[r2SCAN+U] Ba3U2PuO9 (space group C2/m): mean Bader charge (Ba) = 1.58 e, mean Bader charge (U) = 2.63 e, mean Bader charge (Pu) = 2.08 e, mean Bader charge (O) = -1.34 e
[r2SCAN] hexagonal Mg6ZnIn (space group P-6m2): mean Bader charge (Mg) = 1.20 e, mean Bader charge (Zn) = -3.35 e, mean Bader charge (In) = -3.66 e
[r2SCAN] Y2O2(CO3) (space group Ama2): mean Bader charge (Y) = 2.27 e, mean Bader charge (C) = 2.38 e, mean Bader charge (O) = -1.38 e
[r2SCAN] rhombohedral Y5Sc3Se8 (space group R-3m): mean Bader charge (Y) = 1.69 e, mean Bader charge (Sc) = 1.56 e, mean Bader charge (Se) = -1.64 e
[r2SCAN+U+rVV10] monoclinic NaWBr6 (space group C2/c): mean Bader charge (Na) = 0.90 e, mean Bader charge (W) = 2.01 e, mean Bader charge (Br) = -0.48 e
[r2SCAN+rVV10] orthorhombic Sr3Sb2O (space group Cmcm): mean Bader charge (Sr) = 1.43 e, mean Bader charge (Sb) = -1.39 e, mean Bader charge (O) = -1.51 e
[r2SCAN] monoclinic In15SnO24 (space group C2): mean Bader charge (In) = 1.93 e, mean Bader charge (Sn) = 2.47 e, mean Bader charge (O) = -1.31 e
[r2SCAN] Ca8Ir2In (space group C2): mean Bader charge (Ca) = 1.11 e, mean Bader charge (Ir) = -3.23 e, mean Bader charge (In) = -2.45 e
[r2SCAN] rhombohedral Fe4Co (space group R-3m): mean Bader charge (Fe) = 0.07 e, mean Bader charge (Co) = -0.27 e
[r2SCAN] tetragonal Ti2WGa (space group P4/mmm): mean Bader charge (Ti) = 1.18 e, mean Bader charge (W) = -1.31 e, mean Bader charge (Ga) = -1.05 e
[r2SCAN] TiIr2Pd (space group P4/mmm): mean Bader charge (Ti) = 1.63 e, mean Bader charge (Ir) = -0.65 e, mean Bader charge (Pd) = -0.33 e
[r2SCAN] Zr5Sn3Te (space group P63/mcm): mean Bader charge (Zr) = 1.14 e, mean Bader charge (Sn) = -1.54 e, mean Bader charge (Te) = -1.09 e